Simulation summary

crystal; space group; functional; density [g cm⁻³]; E_compound − E_competing phases [meV per atom]; Fermi-level density of states [per eV per atom]
indium tin telluride InSnTe3; #11; optB88-vdW; 6.33; 33; 0.39